First-principles data

| Compound | Symmetry | System | Method | Theoretical band gap [eV] |
|---|---|---|---|---|
| BiGd2O2 | I4/mmm | under +4.5% shear between [100] and [001] | PBEsol+U+SOC | 0.00 |
| ordered Sr0.5Ca0.5N2 | C2 | - | WC | 0.00 |